Simulation summary

AgC6F5 in Cmcm, substitutional O impurity at the F site, 8g site at (0.24, 0.4, 0.25) by HSE06 hybrid DFT -> (0/−) charge transition level above the VBM 1.97 eV, (0/−) charge transition level below the CBM 2.03 eV
monoclinic HfO2 in P2_1/c, complex formed by a substitutional Y impurity at the Hf site and a substitutional Mg impurity at the Hf site by r2SCAN meta-GGA (remark: the host may rearrange around Mg_Hf–Y_Hf(+1)) -> (+/0) charge transition level above the VBM -0.01 eV